| formula | symmetry | method | absorptive part of the interband relative permittivity at 3 eV | absorptive part of the interband relative permittivity at 5 eV |
|---|---|---|---|---|
| Nb5N6 | P6_3/mcm, hexagonal | DFT-r2SCAN | 11 | 10 |